Compound, Space group, Method, Molar heat capacity at constant volume at 50 K [J/(mol K)], Molar heat capacity at constant volume at 100 K [J/(mol K)], Molar heat capacity at constant volume at 200 K [J/(mol K)], Molar heat capacity at constant volume at 298 K [J/(mol K)], Molar heat capacity at constant volume at 600 K [J/(mol K)], Molar heat capacity at constant volume at 1000 K [J/(mol K)]
potassium silicide (KSi), P-43n, DFT (r2SCAN), 19.2, 32.8, 42.8, 46.2, 48.8, 49.6
YMgAl, P-62m, DFT (r2SCAN), 16.2, 42.3, 63.3, 69.3, 73.5, 74.4
Fe15Ni, Pm-3m, DFT (r2SCAN), 46, 186, 322, 362, 389, 395
iron antimonate (FeSbO4), Cmmm, r2SCAN+U, 10.2, 37.8, 83.4, 109.8, 137.4, 144.6